First-principles data

Task: estimate the r2SCAN meta-GGA result for Ru2SeS3 (R-3).
Answer: conventional cell volume (hexagonal axes) 563.0 Å³ and number of atoms in the cell 36

Task: estimate the r2SCAN meta-GGA result for WO3 (P4/nmm).
Answer: unit-cell volume (Z = 2) 111.6 Å³